Calculated properties

With r²SCAN, we obtain for Ga1 N1 O1 Zn1 in Pca2_1 a max. EO coefficient rij of 1.11 pm/V, a max. electro-optic FOM (n³r) of 12.2 pm/V and a highest n³r normalized by the relative permittivity in the field direction of 1.15 pm/V.

Calculations on P2 Si1 Sr1 in I-42d with r²SCAN yield a max. EO coefficient rij of 3.03 pm/V, a max. electro-optic FOM (n³r) of 80.8 pm/V and a highest n³r normalized by the relative permittivity in the field direction of 4.47 pm/V.

Calculations on wurtzite-derived Mg2PN3 with r²SCAN yield a max. EO coefficient rij of 1.38 pm/V, a max. electro-optic FOM (n³r) of 11.2 pm/V and a highest n³r normalized by the relative permittivity in the field direction of 0.87 pm/V.

With r²SCAN and r²SCAN+rVV10, we obtain for Ag1 Sc1 Te2 in R3m a max. EO coefficient rij of 1.27 pm/V, a max. electro-optic FOM (n³r) of 39.9 pm/V and a highest n³r normalized by the relative permittivity in the field direction of 3.38 pm/V.